formula & space group & theory & remark & total spin moment [μB/formula unit] \\
\hline
TiCrO3 & R3c & DFT-PBEsol & - & 2.0 \\
Mn2FePtZn4 & Pmmm & DFT-PBE & another spin order may be lower & 8.35 \\
Co2CuGe2 & Pmma & DFT (r2SCAN) & - & 0.89 \\
Na3VO3S & R3c & r²SCAN+rVV10 & - & 0.00 \\
CaPt6P2 & Pa-3 & DFT (r2SCAN) & - & 0.00 \\
CdGaAsS & Pca21 & r²SCAN+rVV10 & - & 0.00 \\
Li3IrO3 & Immm & DFT (r2SCAN) & - & 0.00 \\
Y2CoSi2 & C2/m & DFT (r2SCAN) & the magnetic order is undecided & 0.34 \\
PtSbAs & P213 & DFT (r2SCAN) & - & 0.00 \\
Mg2Mn5Se2Te5 & R3m & DFT-PBEsol & not the ground state & 24.67 \\
Mo2CoGa2B2 & Cmmm & DFT (r2SCAN) & the magnetic order is undecided & 0.48 \\
La3RhC4 & C2/m & DFT (r2SCAN) & - & 0.00 \\